Q: What does HSE give for an O monovacancy in hafnon (hafnium silicate)?
A: The metastable transition level above valence band (-1/-2) is 6.29 eV and the metastable transition level below conduction band (-1/-2) is 0.95 eV.

Task: estimate the HSE result for an Al–Cl defect pair (Al_Zr–Cl_O) in baddeleyite (zirconia) (remark: the host may rearrange around Al_Zr–Cl_O(+4)).
Answer: metastable transition level above valence band (+4/+3) 1.27 eV and metastable transition level below conduction band (+4/+3) 3.94 eV

Q: What does HSE give for In on Sn's site next to a vacancy of Sn in α-SnO in P4/nmm?
A: The metastable transition level above valence band (-1/-2) is 0.33 eV, the metastable transition level below conduction band (-1/-2) is 0.28 eV, the metastable transition level above valence band (-2/-3) is 0.23 eV and the metastable transition level below conduction band (-2/-3) is 0.39 eV.

Q: What does HSE give for a Cl–vacancy defect pair (Cl_Te–V_Te) in cubic ZnTe (zinc telluride) in F-43m, No. 216 (remark: the host may rearrange around Cl_Te–v_Te(+1))?
A: The metastable transition level above valence band (+2/+1) is 0.09 eV and the metastable transition level below conduction band (+2/+1) is 2.15 eV.